First-principles data

Within Boltzmann equation in r2SCAN, with Ca's mass set to 87.6, aragonite calcium carbonate (temperature: 300, mass of: Ca, mass: 87.6) is found to have an orientation-averaged phonon thermal conductivity at 300 K from the Boltzmann transport equation using r²SCAN and a modified mass for one element of 2.20 W/(m·K), a phonon thermal conductivity κph in the highest-κ direction at 300 K, from the Boltzmann equation with r2SCAN and a modified mass for one element of 2.41 W/(m·K), a r2SCAN BTE phonon thermal conductivity κph in the direction of poorest heat conduction at 300 K, with one element assigned a different mass of 1.98 W/(m·K), a r2SCAN-BTE phonon thermal conductivity anisotropy factor (highest/lowest direction) at 300 K after changing the atomic mass of one element of 1.22, a κ_lat (avg., isotopically pure, 300 K, r2SCAN-BTE, mass of one element modified) of 2.28 W/(m·K) and an average phonon linewidth-to-frequency ratio at 300 K from the r2SCAN Boltzmann transport equation with the mass of one element modified of 5.49 %.
BiRhS in P213, cubic (temperature: 300, mass of: Bi, mass: 103.0) was studied in Boltzmann equation in r2SCAN+rVV10, with Bi's mass set to 103, where its orientation-averaged phonon thermal conductivity at 300 K from the Boltzmann transport equation using r²SCAN and a modified mass for one element equals 17.09 W/(m·K), its phonon thermal conductivity κph in the highest-κ direction at 300 K, from the Boltzmann equation with r2SCAN and a modified mass for one element equals 17.09 W/(m·K), its r2SCAN BTE phonon thermal conductivity κph in the direction of poorest heat conduction at 300 K, with one element assigned a different mass equals 17.09 W/(m·K), its r2SCAN-BTE phonon thermal conductivity anisotropy factor (highest/lowest direction) at 300 K after changing the atomic mass of one element equals 1.00, its κ_lat (avg., isotopically pure, 300 K, r2SCAN-BTE, mass of one element modified) equals 17.12 W/(m·K) and its average phonon linewidth-to-frequency ratio at 300 K from the r2SCAN Boltzmann transport equation with the mass of one element modified equals 0.37 %.
Within Boltzmann equation in r2SCAN, with As's mass set to 31, BeGeAsP in Cc, monoclinic (temperature: 300, mass of: As, mass: 31.0) is found to have an orientation-averaged phonon thermal conductivity at 300 K from the Boltzmann transport equation using r²SCAN and a modified mass for one element of 51.12 W/(m·K), a phonon thermal conductivity κph in the highest-κ direction at 300 K, from the Boltzmann equation with r2SCAN and a modified mass for one element of 52.40 W/(m·K), a r2SCAN BTE phonon thermal conductivity κph in the direction of poorest heat conduction at 300 K, with one element assigned a different mass of 49.58 W/(m·K), a r2SCAN-BTE phonon thermal conductivity anisotropy factor (highest/lowest direction) at 300 K after changing the atomic mass of one element of 1.06, a κ_lat (avg., isotopically pure, 300 K, r2SCAN-BTE, mass of one element modified) of 61.45 W/(m·K) and an average phonon linewidth-to-frequency ratio at 300 K from the r2SCAN Boltzmann transport equation with the mass of one element modified of 0.20 %.